Calculated properties

compound & space group & method & result \\
\hline
YbAuSb & P63mc & DFT-r2SCAN & electric field gradient V_zz at Sb -1.39 ×10²¹ V/m²; η of the EFG at Sb 0.00; size of the Sb NMR quadrupolar coupling C_Q 18.3 MHz; highest Sb NQR frequency 5.48 MHz \\
LaAgPoS & R-3m & r2SCAN+rVV10 & electric field gradient V_zz at La 3.00 ×10²¹ V/m²; η of the EFG at La 0.00; size of the La NMR quadrupolar coupling C_Q 15.0 MHz; highest La NQR frequency 3.21 MHz; electric field gradient V_zz at Ag -0.86 ×10²¹ V/m²; η of the EFG at Ag 0.00 \\
Cs3Li2F6 & I4/mmm & DFT-r2SCAN & electric field gradient V_zz at Li -0.03 ×10²¹ V/m² \\
Ca2CrF8 & P-1 & r2SCAN+U & electric field gradient V_zz at Ca 2.43 ×10²¹ V/m²; η of the EFG at Ca 0.31; size of the Ca NMR quadrupolar coupling C_Q 2.40 MHz; highest Ca NQR frequency 0.509 MHz; electric field gradient V_zz at Cr -8.99 ×10²¹ V/m²; η of the EFG at Cr 0.84 \\
Sr4Te3Se & P2/c & r2SCAN+rVV10 & electric field gradient V_zz at Se -0.87 ×10²¹ V/m²; η of the EFG at Se 0.65 \\
AuICl2 & Pnma & r2SCAN+rVV10 & electric field gradient V_zz at I -100 ×10²¹ V/m²; η of the EFG at I 0.37; size of the I NMR quadrupolar coupling C_Q 1668 MHz; highest I NQR frequency 488 MHz; electric field gradient V_zz at Cl 27.4 ×10²¹ V/m²; η of the EFG at Cl 0.25 \\
Sc6BiAs3P2 & C2/m & DFT-r2SCAN & electric field gradient V_zz at Bi -9.38 ×10²¹ V/m²; η of the EFG at Bi 0.82; size of the Bi NMR quadrupolar coupling C_Q 95.7 MHz; highest Bi NQR frequency 15.1 MHz; electric field gradient V_zz at P -0.39 ×10²¹ V/m²; η of the EFG at P 0.16 \\
RaLaCuO2(BO3) & P4bm & r2SCAN+U & electric field gradient V_zz at Cu -10.5 ×10²¹ V/m²; η of the EFG at Cu 0.08; size of the Cu NMR quadrupolar coupling C_Q 55.6 MHz; highest Cu NQR frequency 27.8 MHz; electric field gradient V_zz at B 2.71 ×10²¹ V/m²; η of the EFG at B 0.03 \\
La2RhCu2 & C2/m & DFT-r2SCAN & electric field gradient V_zz at Rh -12.3 ×10²¹ V/m²; η of the EFG at Rh 0.65 \\
RbKAsH & Cm & r2SCAN+rVV10 & electric field gradient V_zz at H 1.53 ×10²¹ V/m²; η of the EFG at H 0.11; size of the H NMR quadrupolar coupling C_Q 0.106 MHz; highest H NQR frequency 0.082 MHz \\
Ba4SbPO & I4mm & r2SCAN+rVV10 & electric field gradient V_zz at O 2.32 ×10²¹ V/m²; η of the EFG at O 0.00; size of the O NMR quadrupolar coupling C_Q 1.44 MHz; highest O NQR frequency 0.431 MHz \\
ScTi5Ga3 & P6_3/mcm & DFT-r2SCAN & electric field gradient V_zz at Sc 2.14 ×10²¹ V/m²; η of the EFG at Sc 0.00; size of the Sc NMR quadrupolar coupling C_Q 11.4 MHz; highest Sc NQR frequency 2.44 MHz; electric field gradient V_zz at Ga 3.05 ×10²¹ V/m²; η of the EFG at Ga 0.81 \\
Rb2NaTlF6 & Fm-3m & DFT-r2SCAN & electric field gradient V_zz at Rb 0.00 ×10²¹ V/m²; electric field gradient V_zz at Na 0.00 ×10²¹ V/m²; electric field gradient V_zz at Tl 0.00 ×10²¹ V/m²; electric field gradient V_zz at F 8.87 ×10²¹ V/m²; η of the EFG at F 0.00 \\
BaPaS3 & Pnma & r2SCAN+rVV10 & electric field gradient V_zz at Ba -4.77 ×10²¹ V/m²; η of the EFG at Ba 0.05; size of the Ba NMR quadrupolar coupling C_Q 27.2 MHz; highest Ba NQR frequency 13.6 MHz \\
CaFe2O2(AsO4)2 & C2/m & r2SCAN+U & electric field gradient V_zz at Ca -3.15 ×10²¹ V/m²; η of the EFG at Ca 0.30; size of the Ca NMR quadrupolar coupling C_Q 3.11 MHz; highest Ca NQR frequency 0.660 MHz; electric field gradient V_zz at Fe -7.01 ×10²¹ V/m²; η of the EFG at Fe 0.76 \\
Hf3Zr3NiSn2 & P-62m & DFT-r2SCAN & electric field gradient V_zz at Sn 12.3 ×10²¹ V/m²; η of the EFG at Sn 0.00 \\
CrFeNi3 & C2/m & DFT-r2SCAN & electric field gradient V_zz at Cr 0.29 ×10²¹ V/m²; η of the EFG at Cr 0.66; size of the Cr NMR quadrupolar coupling C_Q 1.04 MHz; highest Cr NQR frequency 0.557 MHz; electric field gradient V_zz at Fe -1.52 ×10²¹ V/m²; η of the EFG at Fe 0.36 \\
LaMn4Ga8 & I4/mmm & DFT-r2SCAN & electric field gradient V_zz at La 8.24 ×10²¹ V/m²; η of the EFG at La 0.05; size of the La NMR quadrupolar coupling C_Q 41.1 MHz; highest La NQR frequency 8.80 MHz; electric field gradient V_zz at Mn -4.31 ×10²¹ V/m²; η of the EFG at Mn 0.31 \\
SrMgAsH & P4/nmm & DFT-r2SCAN & electric field gradient V_zz at Sr 3.35 ×10²¹ V/m²; η of the EFG at Sr 0.00; size of the Sr NMR quadrupolar coupling C_Q 24.7 MHz; highest Sr NQR frequency 4.12 MHz; electric field gradient V_zz at Mg 0.21 ×10²¹ V/m²; η of the EFG at Mg 0.00 \\
ZrTi5Al3 & P6_3/mcm & DFT-r2SCAN & electric field gradient V_zz at Zr 7.19 ×10²¹ V/m²; η of the EFG at Zr 0.00; size of the Zr NMR quadrupolar coupling C_Q 30.6 MHz; highest Zr NQR frequency 9.18 MHz; electric field gradient V_zz at Al 0.97 ×10²¹ V/m²; η of the EFG at Al 0.83 \\
Pb(SeH)Br & C2/m & r2SCAN+rVV10 & electric field gradient V_zz at Se 26.0 ×10²¹ V/m²; η of the EFG at Se 0.11; electric field gradient V_zz at Br 13.3 ×10²¹ V/m²; η of the EFG at Br 0.00; size of the Br NMR quadrupolar coupling C_Q 99.3 MHz; highest Br NQR frequency 49.6 MHz \\
RbMg4BiSb2 & P4/mmm & r2SCAN+rVV10 & electric field gradient V_zz at Sb -0.52 ×10²¹ V/m²; η of the EFG at Sb 0.00; size of the Sb NMR quadrupolar coupling C_Q 6.87 MHz; highest Sb NQR frequency 2.06 MHz \\
Y2Co3Ru & P6_3/mmc & DFT-r2SCAN & electric field gradient V_zz at Y -1.56 ×10²¹ V/m²; η of the EFG at Y 0.00; electric field gradient V_zz at Co 1.67 ×10²¹ V/m²; η of the EFG at Co 0.99; size of the Co NMR quadrupolar coupling C_Q 17.0 MHz; highest Co NQR frequency 3.25 MHz \\
La2Pt4In3Sn & P-4m2 & DFT-r2SCAN & electric field gradient V_zz at La 2.30 ×10²¹ V/m²; η of the EFG at La 0.29; size of the La NMR quadrupolar coupling C_Q 11.4 MHz; highest La NQR frequency 2.43 MHz; electric field gradient V_zz at Sn -4.30 ×10²¹ V/m²; η of the EFG at Sn 0.00 \\
SrLaCuTeS2 & Cmcm & r2SCAN+rVV10 & electric field gradient V_zz at Te -12.1 ×10²¹ V/m²; η of the EFG at Te 0.14; electric field gradient V_zz at S 4.84 ×10²¹ V/m²; η of the EFG at S 0.17; size of the S NMR quadrupolar coupling C_Q 8.12 MHz; highest S NQR frequency 4.08 MHz \\
La3MgAlTe7 & P6_3 & r2SCAN+rVV10 & electric field gradient V_zz at La -6.74 ×10²¹ V/m²; η of the EFG at La 0.68; size of the La NMR quadrupolar coupling C_Q 33.6 MHz; highest La NQR frequency 6.84 MHz; electric field gradient V_zz at Mg 0.061 ×10²¹ V/m²; η of the EFG at Mg 0.00 \\
Fr2KCu2Cl6 & C2/m & r2SCAN+rVV10 & electric field gradient V_zz at Fr -4.22 ×10²¹ V/m²; η of the EFG at Fr 0.61; electric field gradient V_zz at K -1.26 ×10²¹ V/m²; η of the EFG at K 0.68; size of the K NMR quadrupolar coupling C_Q 1.84 MHz; highest K NQR frequency 0.988 MHz \\
NiSc2SnO6 & R3 & r2SCAN+U & electric field gradient V_zz at Ni -0.149 ×10²¹ V/m²; η of the EFG at Ni 0.00; size of the Ni NMR quadrupolar coupling C_Q 0.583 MHz; highest Ni NQR frequency 0.292 MHz; electric field gradient V_zz at Sn 2.25 ×10²¹ V/m²; η of the EFG at Sn 0.00 \\
Sr10N5BrCl4 & R-3m & DFT-r2SCAN & electric field gradient V_zz at Br 7.62 ×10²¹ V/m²; η of the EFG at Br 0.00; size of the Br NMR quadrupolar coupling C_Q 56.9 MHz; highest Br NQR frequency 28.4 MHz \\
SrLaAgTe3 & Cmcm & r2SCAN+rVV10 & electric field gradient V_zz at Ag 2.13 ×10²¹ V/m²; η of the EFG at Ag 0.64; electric field gradient V_zz at Sr -2.81 ×10²¹ V/m²; η of the EFG at Sr 0.15; size of the Sr NMR quadrupolar coupling C_Q 20.7 MHz; highest Sr NQR frequency 3.44 MHz \\
Sr2O(CN2) & R-3m & DFT-r2SCAN & electric field gradient V_zz at O -0.78 ×10²¹ V/m²; η of the EFG at O 0.00; size of the O NMR quadrupolar coupling C_Q 0.485 MHz; highest O NQR frequency 0.145 MHz; electric field gradient V_zz at N 1.57 ×10²¹ V/m²; η of the EFG at N 0.00 \\
Ba8As5At & I-4 & r2SCAN+rVV10 & electric field gradient V_zz at At 7.40 ×10²¹ V/m²; η of the EFG at At 0.00 \\